Simulation summary

According to r²SCAN with HSE06 band edges, Zr incorporated on the Y sublattice (ZrY) in YAgSe$_2$ in #19 (in the growth that favours it most) has a formation energy (charge +1, Fermi level at VBM) of -0.08 eV, a formation energy (charge 0, Fermi level at VBM) of 1.29 eV and a formation energy (charge -1, Fermi level at VBM) of 3.20 eV.
At the r²SCAN level, RuOF$_2$ in #14 shows a total magnetic moment per atom of 0.00 Bohr magnetons per atom.
According to r²SCAN, MgZn$_3$O$_4$ in #31 has an average ħω_LO of 73 meV.
According to r²SCAN with HSE06 band edges, N incorporated on the O sublattice (NO) in alpha-hexaboron monoxide (in the growth that favours it most) (remark: further charges may be stable) has a formation energy (charge -1, Fermi level at VBM) of 1.68 eV.
According to r²SCAN, CaGd$_2$S$_2$F$_4$ in #139 has an electron occupation of the 5d subshell per gadolinium atom of 1.5, an occupied Gd 5d band centre relative to the VBM of -3.83 eV, an electron occupation of the 4f subshell per gadolinium atom of 7.1, an occupied Gd 4f band centre relative to the VBM of -4.22 eV, an electron occupation of the 3p subshell per sulfur atom of 4.7 and an occupied S 3p band centre relative to the VBM of -1.67 eV.
At the PBEsol+DMFT level, Ni$_5$CuSb$_2$ in #166 shows a maximum PM-phase persistent d-shell moment of 0.134 Bohr magnetons, an instantaneous d-shell moment (maximum over sites) of 0.980 Bohr magnetons and a m*/m$_{band}$ of 1.388.
At the PBEsol+U level, CsErS$_2$ in #166 shows a largest atomic spin magnetic moment of 2.936 Bohr magnetons.
According to r²SCAN+rVV10, PbSc2Se4 in Pnma has an E above hull of 5 meV atom⁻¹, an atomisation energy per atom of 4.79 eV/atom, a crystal density of 5.97 g/cc and a DFT+SOC formation energy of -1.561 eV/atom. When PbSc2Se4 (orthorhombic) is measured, the density is 5.9808 g/cm³ (calculated from X-ray cell).